Compound & Symmetry & Functional & Result \\
\hline
SbGa3N4 & Pm & GFN1-xTB (tight binding) & volume of the conventional unit cell (8 atoms) 106.4 Å³; volume per atom 13.30 Å³ \\
Ni$_{2}$GeSi & Pmc2$_{1}$ & PBEsol & volume of the conventional unit cell 99.80 Å³; number of formula units Z 2; volume per atom 12.47 Å³ \\
Cu$_{2}$CdSnTeSe$_{3}$ & Cm & r²SCAN & volume of the conventional unit cell 414.6 Å³; number of atoms in the cell 16 \\
Lu$_{5}$Ge$_{3}$ & P6$_{3}$/mcm & PBE+D3 & volume of the conventional unit cell 357.0 Å³; number of formula units Z 2 \\
stishovite (SiO$_{2}$) & P4$_{2}$/mnm & r2SCAN0 & volume of the conventional unit cell 45.72 Å³; number of formula units Z 2 \\
Cs$_{4}$Mg$_{3}$MnF$_{12}$ & R$\bar{3}$m & PBE+U & volume of the conventional unit cell (hexagonal axes) 1016 Å³; number of atoms in the cell 60 \\
Co$_{5}$Ge$_{2}$Si$_{3}$ & P4/mmm & SevenNet-0 (machine-learned potential) & volume of the conventional unit cell 114.6 Å³; number of atoms in the cell 10; volume per atom 11.46 Å³ \\
KAgPS$_{3}$ & C2/m & r2SCAN+rVV10 & volume of the conventional unit cell (Z = 4) 565.2 Å³; volume per atom 23.55 Å³ \\